Q: What does r2SCAN give for ZnSiSe3 [R-3]?
A: The conventional cell volume (hexagonal axes, Z = 6) is 669.1 Å³.